First-principles data

With r2SCAN, we obtain for Mg2ZrZn6 (#191) a dNN(Zn–Zn) of 2.52 Å, a distance between the nearest magnesium and zinc atoms of 2.94 Å and a distance between the nearest zirconium and zinc atoms of 2.95 Å. With r2SCAN, we obtain for MgNiIr4Ga2 (#123) a d ln μ/d ln V of the magnetic moment μ of 0.66 and a bulk modulus −V(∂P/∂V) of 232 GPa. Calculations on LaAl8 (#139) with r2SCAN yield a dNN(Al–Al) of 2.67 Å and a distance between the nearest lanthanum and aluminum atoms of 3.12 Å. With r2SCAN, we obtain for Sc6GeAs2Te3 (#12) a real part of the dielectric constant at a wavelength of 633 nm of 7.3 and an imaginary part of the dielectric function at 633 nm of 11. Calculations on a (021) slab of Y2Ni3Si5 (#72) (terminated by Y2Ni3Si5 over Y2Ni3Si5) with r2SCAN yield an Y surface-atom displacement along the outward normal, referenced to the slab center of -0.05 Å. With r2SCAN, we obtain for chalcopyrite Ga0.5Al0.5P a Frohlich coupling strength for holes of 0.304, a binding energy E_pol of a hole polaron of 16 meV and an average ħω_LO of 54 meV. With HSE06, we obtain for edgarbaileyite (Hg6Si2O7) a calculated smallest direct gap of 2.76 eV, a bandgap calculated with spin–orbit coupling (SOC) of 2.38 eV and a calculated direct band gap with SOC of 2.77 eV. Calculations on Mg2Ti4CN (#164) with r2SCAN (remark: metallic, and in good metals electrons carry most of the heat) yield an electronic thermal conductivity from the Wiedemann–Franz law at 300 K of 28 W/mK, a bulk modulus divided by modulus of rigidity of 1.58, a P-wave velocity VP of 7.41 km s⁻¹, a shear sound velocity of 4.34 km s⁻¹, an average elastic wave velocity vm of 4.81 km s⁻¹, a Debye temperature (ΘD) of 581 K and a lower limit of lattice thermal conductivity of 1.5 W/mK.